Within r2SCAN, harmonic, at constant volume, Al2MoO6 (P42/mnm) is found to have a harmonic heat capacity C$_{V}$ at 298 K (r2SCAN) of 153.9 J/(mol K). BaLaScZrO6 (C2/m) was studied in r2SCAN, harmonic, at constant volume, where its harmonic heat capacity C$_{V}$ at 298 K (r2SCAN) equals 205 J/(mol K). Within r2SCAN, harmonic, at constant volume, orthorhombic NiCaO$_{3}$ (Cmcm, #63) is found to have a harmonic heat capacity C$_{V}$ at 298 K (r2SCAN) of 92.0 J/(mol K). B20 RuGe (P213) was studied in r2SCAN, harmonic, at constant volume, where its harmonic heat capacity C$_{V}$ at 298 K (r2SCAN) equals 46.2 J/(mol K).